DFT results

orthorhombic SiS₂; HSE; theoretical least direct gap 4.21 eV; theoretical band gap with spin-orbit coupling 3.84 eV
ilmenite-type VCuO₃ [R-3, rhombohedral]; HSE; theoretical least direct gap 1.49 eV; theoretical band gap with spin-orbit coupling 1.44 eV
TeSeBr [P-1, triclinic]; HSE; theoretical least direct gap 0.56 eV
ThB₄O₈ [C2/c, monoclinic]; HSE; theoretical least direct gap 7.04 eV; density 5.97 g/cm³; energy above competing phases -5 meV/atom